NbSi₄C₅ (I4̄m2) by PET-OMat-S (machine-learned potential) → volume of the unit cell (20 atoms) 225.1 Å³, volume per atom 11.25 Å³
Pd5Ag2Te (I4mm) by PET-OMat-S (machine-learned potential) → volume of the unit cell 270.5 Å³, number of atoms in the cell 16
RuAg7 (I4/mmm) by r2SCAN meta-GGA → volume of the conventional unit cell 272.7 Å³, number of formula units Z 2
MgZn₃O₄ (Amm2) by r2SCAN meta-GGA → cell volume V 198.1 Å³, number of formula units Z 2
Rh3P3I5Cl (P31m) by HSE06+D3(BJ) → unit cell volume 282.0 Å³, number of formula units Z 1
NaMn2CrF8 (Cmmm) by r2SCAN+U → cell volume 306.0 Å³, number of formula units Z 2
Cs₂KInH₄ (Cm) by WC → unit-cell volume (Z = 2) 402.7 Å³
VRhSn (F4̄3m) by DFT (PBEsol) → unit cell volume 214.1 Å³, number of formula units Z 4, volume per atom 17.84 Å³
TaMoCSe₂ (P3m1) by HSE06+D3(BJ) → cell volume V 77.87 Å³, number of formula units Z 1, volume per atom 15.57 Å³
Nb₂Pt₃ (Fmmm) by r2SCAN meta-GGA → unit cell volume (Z = 4) 320.4 Å³
KTlGeCl₅Br (Imm2) by PET-MAD-S 1.6 (machine-learned potential) → cell volume 485.5 Å³, number of atoms in the cell 18
RbAlSiO4 (I-4) by DFT (PBEsol) → volume of the unit cell 228.6 Å³, number of formula units Z 2
NiFe₂ (C2/m) by DFT (PBEsol) → cell volume 62.07 Å³, number of formula units Z 2
ZrZnCoAl (F4̄3m) by vdW-DF2 → unit cell volume 254.7 Å³, number of formula units Z 4
LiCuSb (R3̄m) by r2SCAN meta-GGA → volume of the conventional unit cell (hexagonal axes, 18 atoms) 327.6 Å³, volume per atom 18.20 Å³
Ba4Li3AgAs4 (Imm2) by DFT (PBEsol) → unit cell volume (24 atoms) 632.8 Å³
KIF₂ (P6₃/mmc) by r2SCAN meta-GGA → unit cell volume 206.4 Å³, number of formula units Z 2
In2Al2AsSb3 (Pmm2) by DFT (PBE) → cell volume 253.7 Å³, number of atoms in the cell 8
Ir₂TiGa (Fm3̄m) by rSCAN → unit cell volume (16 atoms) 230.8 Å³
GeBi₂Te₄ (I4̄m2) by r2SCAN meta-GGA → cell volume V (14 atoms) 470.4 Å³
AuAg9In2 (Cmmm) by PET-MAD-S 1.6 (machine-learned potential) → conventional cell volume 433.6 Å³, number of atoms in the cell 24, volume per atom 18.06 Å³
ZrPtS₂Se₂ (Pm) by PET-OMAD-S+D3(BJ) (machine-learned potential) → unit-cell volume 118.1 Å³, number of formula units Z 1, volume per atom 19.69 Å³
Si₂GeSn (P2/m) by GFN1-xTB (tight binding) → volume of the unit cell 197.0 Å³, number of formula units Z 2
TlTiV₄S₈ (C2/m) by r2SCAN meta-GGA → volume of the conventional unit cell 519.4 Å³, number of formula units Z 2
Li₆CdGe₃Te₂Se₄S₄ (Pc) by r2SCAN meta-GGA → unit cell volume (Z = 2) 963.6 Å³
Ta7Co6 (R-3m) by DFT (PBEsol) → unit cell volume (hexagonal axes, Z = 3) 540.0 Å³
SnC₂Si₉ (P3) by DFT (PBE) → unit-cell volume 209.2 Å³, number of formula units Z 1
TaB (Fm3̄m) by DFT (PBEsol) → unit-cell volume 95.03 Å³, number of formula units Z 4
ZnSnN2 (P-4m2) by DFT (PBEsol) → unit cell volume 54.35 Å³, number of atoms in the cell 4, volume per atom 13.59 Å³
Cs12SiTe3F10 (Im-3m) by HSE06 hybrid DFT → unit cell volume 1648 Å³, number of formula units Z 2
Pb6SeTe5 (C2/m) by PET-OMAD-S (machine-learned potential) → cell volume 781.6 Å³, number of atoms in the cell 24
TaPd2Ni (P4/mmm) by DFT-LDA → conventional cell volume 55.12 Å³, number of formula units Z 1, volume per atom 13.78 Å³